BaBi2Mg2 (P-3m1), O_Bi by DFT-HSE06 → (1+/0) thermodynamic transition level above the valence band edge 0.57 eV, (1+/0) thermodynamic transition level below the conduction band edge 0.56 eV, (0/1-) thermodynamic transition level above the valence band edge 0.87 eV, (0/1-) thermodynamic transition level below the conduction band edge 0.25 eV
C4H4BrN2NaO3 (C2/c), N vacancy, site 8f at 0.25 0.49 0.99 by DFT-HSE06 → (1+/0) thermodynamic transition level above the valence band edge 1.55 eV, (1+/0) thermodynamic transition level below the conduction band edge 2.92 eV, (0/1-) thermodynamic transition level above the valence band edge 3.46 eV, (0/1-) thermodynamic transition level below the conduction band edge 1.01 eV
Mg3N4SrTi (I41/a), Li_Sr by DFT-HSE06 (remark: further charges may be stable) → (0/1-) thermodynamic transition level above the valence band edge 0.32 eV, (0/1-) thermodynamic transition level below the conduction band edge 3.28 eV
LuO4Ta (I41/a), Lu_i by DFT-HSE06 → (3+/2+) thermodynamic transition level above the valence band edge 4.36 eV, (3+/2+) thermodynamic transition level below the conduction band edge 1.65 eV, (2+/1+) thermodynamic transition level above the valence band edge 4.48 eV, (2+/1+) thermodynamic transition level below the conduction band edge 1.52 eV
CaBi6V4O20 (P-1), interstitial H by r2SCAN with HSE06 band edges → (1+/0) thermodynamic transition level above the valence band edge 2.90 eV, (1+/0) thermodynamic transition level below the conduction band edge 1.08 eV
Al2O7Sb2Sr (R32), V_O, site 18f at -0.0 0.61 0.07 by DFT-HSE06 (remark: further charges may be stable) → (2+/1+) thermodynamic transition level above the valence band edge 1.75 eV, (2+/1+) thermodynamic transition level below the conduction band edge 2.63 eV, (1+/0) thermodynamic transition level above the valence band edge 1.79 eV, (1+/0) thermodynamic transition level below the conduction band edge 2.58 eV
zinc-blende Si0.5Ge0.5 (F-43m), (Sb_Si + V_Si) complex, an ordered alloy by DFT-HSE06 (remark: Sb_Si–v_Si(0) can rearrange into a lower defect; Sb_Si–v_Si(-1) can rearrange into a lower defect; Sb_Si–v_Si can rearrange into a lower defect) → (0/1-) thermodynamic transition level above the valence band edge 0.52 eV, (0/1-) thermodynamic transition level below the conduction band edge 0.58 eV
zinc-blende CdTe, Y_Cd by DD-RSH-CAM (remark: further charges may be stable) → (1+/0) thermodynamic transition level above the valence band edge 1.96 eV, (1+/0) thermodynamic transition level below the conduction band edge 0.01 eV